Computed values

MgO2 (space group Pa-3) by r2SCAN => hole polaron level depth (ε_pol − E_VBM) 2.62 eV, self-trapping energy of the hole polaron 1.033 eV
RhPdAs, (100)-oriented film, about 8 Å thick (on the ordered crystal's own axes), with Co for the outermost Rh by PBEsol+DMFT => max. long-lived d moment (PM state) 0.584 μ_B, highest instantaneous on-site magnetic moment of the d electrons 1.516 μ_B, quasiparticle mass enhancement 1.596
Fm-3m K2S(111) on Fm-3m Rb2Te(111) by r2SCAN+rVV10 => W_sep 0.215 J/m2, shortest interfacial contact distance 3.28 Å, interface dipole barrier -0.259 eV
C13H9ClO2 (space group P-1) by r2SCAN+rVV10 => band gap pressure coefficient -52.0 meV/GPa, calculated slope of Eg versus the natural logarithm of volume 0.61 eV, calculated rate of change of the minimum vertical gap with the natural logarithm of volume 0.50 eV, K 11.7 GPa
Sr2SbAs2 (space group P4/mbm) by r2SCAN+rVV10 => Vzz at the Sr nucleus -4.59 ×10²¹ V/m², electric field gradient asymmetry η at the strontium nucleus 0.96, modulus of the strontium nuclear quadrupole coupling e²Qq/h 33.9 MHz, frequency of the uppermost Sr NQR line 5.20 MHz, Vzz at the Sb nucleus -33.3 ×10²¹ V/m², electric field gradient asymmetry η at the antimony nucleus 0.00
ScZr2Sn (space group Cmcm) by r2SCAN => n(Sc 3d) per atom summed over filled states 1.7, centroid of the occupied Sc 3d PDOS (EF = 0) -1.50 eV, n(Zr 4d) per atom summed over filled states 3.1, centroid of the occupied Zr 4d PDOS (EF = 0) -1.36 eV, n(Sn 5s) per atom summed over filled states 1.4, centroid of the occupied Sn 5s PDOS (EF = 0) -7.62 eV
AuInS2 (space group Ibam) by HSE06 => calculated energy gap 2.31 eV
TiCo2Al2 (space group I4/mmm), lead substituting for aluminum (Pb_{Al}), 1 in 10 by r2SCAN (remark: doubtful: it includes the strain energy of another functional's geometry) => substitution energy 2.06 eV
MoF4 (space group P1) by r2SCAN+U+rVV10 => shear modulus 20.6 GPa, Young's modulus (Y) 53.5 GPa, Poisson ratio 0.30, D_calc 4.63 g/cm³, K 32.2 GPa, universal anisotropy 46
Mg3Pd2Zn2Ga4 (space group P-3m1) by r2SCAN => mean Mg Bader volume 6.1 Å^3, mean Pd Bader volume 24.6 Å^3, mean Zn Bader volume 19.6 Å^3, mean Ga Bader volume 21.0 Å^3
MgZn2SSe2 (space group I-4m2), (100) facet, 6.0 Å film by HSE03 => calculated lowest direct bandgap 2.965 eV
Tl2Mg24Te13Se13 (space group R3) by HSEsol => calculated band gap in the presence of spin-orbit coupling 1.43 eV, D_calc 3.94 g/cm³, E_hull (compound itself excluded from the hull) 68 meV per atom
Rb3Ce3HfS8 (space group R-3m) by r2SCAN+rVV10 => distance between the nearest hafnium and sulfur atoms 2.59 Å, distance between the nearest cerium and sulfur atoms 2.83 Å, distance between the nearest rubidium and sulfur atoms 3.32 Å
rhombohedral Ba2BiSbO6, oxygen vacancy (V_{O}), in the growth that favours it most by r2SCAN with HSE06 band edges => formation energy (EF = Eg/2) 1.30 eV
Sc3Rh2Cu (space group P4/mmm) by r2SCAN => g(EF) 0.46 per eV per atom
Cu2CdSiSe4 (space group I-42m) by HSE06 with spin–orbit coupling => undoped conductivity σ divided by scattering time τ at 900 K 0.00072 ×10¹⁸ per Ω m s
Si (100)–ErAu2 interface by r2SCAN => interfacial energy 0.64 J/m2
NiTh(PO4)2 (space group P-3m1) by r2SCAN+U => me* (DOS) 20 m_e, effective density of states in the conduction band at 300 K 2.3e+21 per cm³, E(next same-spin CB) − E(lowest CB) 0.00 eV, hole mass 2.5 m_e, density of states effective mass of holes 3.8 m_e, effective density of states in the valence band at 300 K 1.9e+20 per cm³
BaAgSeF (space group P4/nmm), antisite fluorine on the selenium sublattice (F_{Se}) by r2SCAN with HSE06 band edges (remark: further charges may be stable) => emission FWHM at 300 K for electron capture in charge state 0 0.40 eV
Hf2SnS4Te2 (space group Cm) by LDA (remark: doubtful: it includes the strain energy of another functional's geometry) => heat of formation -1.00 eV per atom
C10H11Cl4GaN2 (space group Cmc21) by r2SCAN+rVV10 => n(N 2p) per atom summed over filled states 3.5, occupied N 2p band center relative to the valence band maximum -4.68 eV, n(H 1s) per atom summed over filled states 0.7, occupied H 1s band center relative to the valence band maximum -5.48 eV, n(Ga 4s) per atom summed over filled states 0.9, occupied Ga 4s band center relative to the valence band maximum -8.03 eV
GaAlPSb (space group P-4m2) by r2SCAN => calculated energy gap 0.71 eV
Co2Ni5Pt (space group Immm) by r2SCAN => N(EF) with SOC 1.01 per eV per atom, spin-orbit-corrected cohesive energy E_coh 4.62 eV per atom
Sc2Pt2Si (space group C2/c) by r2SCAN => unscreened Drude plasma energy 2.36 eV, minimum principal-axis bare plasma energy ħω_p,min 1.83 eV, lowest-energy plasmon 14.57 eV, Q_LSP (−ε′/ε″) at 633 nm 0.05, fraction of incident sunlight absorbed by an opaque specimen 45 %, visible light transmission (VLT) through a 10 nm film 30 %